cubic Br₆CeFr₂Li (Fm3̄m) / r²SCAN+U / net magnetic moment μ: 0.10 μ_B/atom
trigonal CdSnTe₂ (P3m1), (0001) in-plane biaxial strain of -1.5% / r²SCAN+rVV10 / volume: 36.2 Å^3/atom
trigonal GeInO₆Ta (P3̄1c) / r²SCAN / G: 85.4 GPa / Young's modulus: 222 GPa / negative ratio of transverse to axial strain: 0.30 / calculated density: 7.55 g/cm3 / hydrostatic bulk modulus: 180 GPa / elastic anisotropy (universal index): 0.23
BN (P-6m2) / r²SCAN+rVV10 and r²SCAN / highest electromechanical coupling k² in the thickness-shear mode: 0.6 % / maximum effective transverse piezoelectric stress constant of a clamped thin film: 0.43 C/m2 / maximum energy harvesting figure of merit: 3.3 GPa
Cr4AlC2P (P-6m2) / r²SCAN / DOS at EF: 0.52 per eV per atom
HfTi3Sb2 (I4mm) / r²SCAN / total DOS at the Fermi energy calculated with SOC: 0.67 per eV per atom
Hf5MnSb2 (C2/c), neutral Mn-on-Sb antisite, 32-atom cell / PBEsol / density of states N(E) averaged over approximately EF ± 0.4 eV: 0.853 states/eV per atom / spin polarisation of the electronic states near the Fermi level: 2.70 % / highest spin magnetic moment among all atomic sites: 1.016 μ_B
amorphous Mo₀.₅₄Fe₀.₄P₀.₀₆ / r²SCAN (remark: a learned potential made the glass; some cells are partly ordered) / harmonic phonon specific heat at 500 K: 0.320 J/(g K) / harmonic phonon specific heat at 600 K: 0.322 J/(g K)
rhombohedral NaPrS₂ (R3̄m) / r²SCAN / electric field gradient (EFG) Vzz at sodium nuclei: 0.012 ×10²¹ V/m² / asymmetry parameter η of the Na EFG tensor: 0.00 / Na quadrupolar coupling constant CQ (absolute value): 0.030 MHz / highest NQR transition frequency for Na: 0.015 MHz / electric field gradient (EFG) Vzz at sulfur nuclei: -0.061 ×10²¹ V/m² / asymmetry parameter η of the S EFG tensor: 0.00
(001)-oriented chalcopyrite MgP₂Sn surface, terminated by half a plane of P over MgSn, from the bulk band edges / HSE06 / surface ionization energy: 5.91 eV
rucklidgeite (Bi₂PbTe₄), p-type transport / r²SCAN + SOC (remark: The undoped crystal's own electrons and holes change the coefficient by 10 μV/K or more up to 10¹⁹ per cm³ at 300 K, up to 10²⁰ at 600 K and up to 10²⁰ at 900 K, and the second set's often at heavier doping and lower temperature too. Those values hang on the gap, and on giving electrons and holes the same relaxation time. r2SCAN usually makes a gap too narrow. HSE06 gives these bands a gap of 0.11 eV) / thermoelectric power (TEP) at 600 K with doping of 1e+18 per cubic centimetre: 60 uV/K / thermoelectric power (TEP) at 600 K with doping of 1e+19 per cubic centimetre: 132 uV/K / thermoelectric power (TEP) at 600 K with doping of 1e+20 per cubic centimetre: 190 uV/K
zavaritskite (bismuthyl fluoride) / r²SCAN+rVV10 / B0: 108 GPa